Calculated properties

| Formula | Space group | Method | Result |
|---|---|---|---|
| Au2Al | Pnma | a learned potential, quasi-harmonic to first order, on a structure that the potential relaxed and DFT didn't | mean linear thermal expansion at 300 K by a learned potential 14.4 10⁻⁶/K; mean Grüneisen parameter at 300 K by a learned potential 2.60; thermal pressure coefficient at 300 K by a learned potential 6.44 MPa/K; thermal expansion along a at 300 K by a learned potential 13.7 10⁻⁶/K; thermal expansion along b at 300 K by a learned potential 18.7 10⁻⁶/K; thermal expansion along c at 300 K by a learned potential 10.9 10⁻⁶/K |
| PrW4C4 | #87 | PET-OMat, quasi-harmonic to first order (on a structure that the potential relaxed and DFT didn't) | mean linear thermal expansion at 300 K by a learned potential 6.1 10⁻⁶/K; mean linear thermal expansion from 300 to 1000 K by a learned potential 7.1 10⁻⁶/K; mean Grüneisen parameter at 300 K by a learned potential 1.35; thermal expansion along a at 300 K by a learned potential 8.8 10⁻⁶/K; thermal expansion along b at 300 K by a learned potential 8.8 10⁻⁶/K; thermal expansion along c at 300 K by a learned potential 0.6 10⁻⁶/K |
| Ti2WGe2 | P4/mbm | a learned potential, quasi-harmonic to first order, on a structure that the potential relaxed and DFT didn't | mean linear thermal expansion at 300 K by a learned potential 8.7 10⁻⁶/K; mean linear thermal expansion from 300 to 1000 K by a learned potential 9.3 10⁻⁶/K; mean Grüneisen parameter at 300 K by a learned potential 1.75; thermal pressure coefficient at 300 K by a learned potential 4.29 MPa/K; thermal expansion along a at 300 K by a learned potential 6.5 10⁻⁶/K; thermal expansion along b at 300 K by a learned potential 6.5 10⁻⁶/K |
| Zr6RhGe2 | P-62m | a learned potential, quasi-harmonic to first order, on a structure that the potential relaxed and DFT didn't | mean linear thermal expansion at 300 K by a learned potential 9.1 10⁻⁶/K; mean Grüneisen parameter at 300 K by a learned potential 1.73; thermal pressure coefficient at 300 K by a learned potential 3.45 MPa/K; thermal expansion along a at 300 K by a learned potential 1.3 10⁻⁶/K; thermal expansion along b at 300 K by a learned potential 1.3 10⁻⁶/K; thermal expansion along c at 300 K by a learned potential 24.5 10⁻⁶/K |
| PrNi4In | #216 | a learned potential, quasi-harmonic to first order, on a structure that the potential relaxed and DFT didn't | mean linear thermal expansion at 300 K by a learned potential 13.3 10⁻⁶/K; mean linear thermal expansion from 300 to 1000 K by a learned potential 13.8 10⁻⁶/K; mean Grüneisen parameter at 300 K by a learned potential 1.88; thermal pressure coefficient at 300 K by a learned potential 4.99 MPa/K; thermal expansion along a at 300 K by a learned potential 13.3 10⁻⁶/K; thermal expansion along b at 300 K by a learned potential 13.3 10⁻⁶/K |
| CaAgSb | #62 | a learned potential, quasi-harmonic to first order, on a structure that the potential relaxed and DFT didn't | mean linear thermal expansion at 300 K by a learned potential 17.5 10⁻⁶/K; mean Grüneisen parameter at 300 K by a learned potential 1.88; thermal pressure coefficient at 300 K by a learned potential 3.09 MPa/K; thermal expansion along a at 300 K by a learned potential 21.8 10⁻⁶/K; thermal expansion along b at 300 K by a learned potential 25.3 10⁻⁶/K; thermal expansion along c at 300 K by a learned potential 5.6 10⁻⁶/K |
| TlMo3Te3 | #176 | a learned potential, quasi-harmonic to first order, on a structure that the potential relaxed and DFT didn't | mean linear thermal expansion at 300 K by a learned potential 18.6 10⁻⁶/K; mean Grüneisen parameter at 300 K by a learned potential 1.35; thermal pressure coefficient at 300 K by a learned potential 2.13 MPa/K; thermal expansion along a at 300 K by a learned potential 25.0 10⁻⁶/K; thermal expansion along b at 300 K by a learned potential 25.0 10⁻⁶/K; thermal expansion along c at 300 K by a learned potential 5.8 10⁻⁶/K |
| CaAgGe | #189 | PET-OMAD, quasi-harmonic to first order (on a structure that the potential relaxed and DFT didn't) | mean linear thermal expansion at 300 K by a learned potential 25.8 10⁻⁶/K; mean Grüneisen parameter at 300 K by a learned potential 2.45; thermal expansion along a at 300 K by a learned potential -19.8 10⁻⁶/K; thermal expansion along b at 300 K by a learned potential -19.8 10⁻⁶/K; thermal expansion along c at 300 K by a learned potential 117.0 10⁻⁶/K |